Calculated properties

formula & space group & case & method & result \\
\hline
Y3GaTe2 & Immm & - & HSE & computed band gap with SOC 0.00 eV \\
BaAuBi & P-6m2 & - & r2SCAN+rVV10 & computed band gap with SOC 0.00 eV \\
intermetallic Y2Pt3InAl4 & P-4m2 & - & r²SCAN & computed band gap with SOC 0.00 eV \\
intermetallic Ta4Nb2Mo & P-1 & - & r²SCAN & computed band gap with SOC 0.00 eV \\
intermetallic Ba2PdPtCu6 & R-3m & - & r²SCAN & computed band gap with SOC 0.00 eV \\
cesium rubidium potassium chloride (Cs4RbK3Cl8) & R-3m & - & HSE & computed band gap with SOC 6.26 eV \\
CaHKO4Si & P21 & gap: HSE06, wavelength: 589, thickness: 500 & HSE06 (with r2SCAN's spin-orbit coupling added) & computed band gap with SOC 6.12 eV; computed direct–fundamental bandgap difference ΔEg with spin-orbit coupling (SOC) 0.00 eV \\
Pd3Bi2S2 & I213 & - & r²SCAN & computed band gap with SOC 0.00 eV \\
gold tin telluride (Au2SnTe3) & P-3m1 & - & HSE & computed band gap with SOC 0.00 eV \\
intermetallic Ti3VIr6 & P21/m & - & r²SCAN & computed band gap with SOC 0.00 eV \\
intermetallic TaNbGa2 & Pmc21 & - & r²SCAN & computed band gap with SOC 0.00 eV \\
Ba3In7Sn4 & C2/m & - & r²SCAN & computed band gap with SOC 0.00 eV \\
IrP0.75As2.25 & Im-3 & random solid solution & HSE & computed band gap with SOC 0.82 eV; computed direct band gap 1.10 eV; computed bowing parameter b of the energy gap 0.25 eV \\
intermetallic PdAuIn & I4mm & - & r²SCAN & computed band gap with SOC 0.00 eV \\
barium lead tantalum oxide (Ba7PbTa32O88) & P312 & - & HSE & computed band gap with SOC 4.15 eV \\
GeSe2SnY4 & I-4m2 & - & HSE & computed band gap with SOC 0.00 eV \\
lanthanum tin telluride (La2SnTe) & R-3m & - & HSE & computed band gap with SOC 0.00 eV \\
rhodium platinum germanide (RhPtGe) & F-43m & - & r²SCAN & computed band gap with SOC 0.00 eV \\
Sr2Eu2Sb2O & I4/mmm & - & r2SCAN+rVV10 & computed band gap with SOC 0.00 eV \\
intermetallic CoAuZn6 & P4/mmm & - & r²SCAN & computed band gap with SOC 0.00 eV \\
K7Na7Nb12O28Ta2 & P-3 & - & HSE & computed band gap with SOC 2.17 eV \\
Al0.5Sc0.5F3 & R-3c & random alloy & HSE & computed band gap with SOC 8.97 eV \\
CaYIrAg & P4mm & - & r²SCAN & computed band gap with SOC 0.00 eV \\
Ba8Ca3O24SrW4 & P-1 & - & HSE & computed band gap with SOC 4.34 eV \\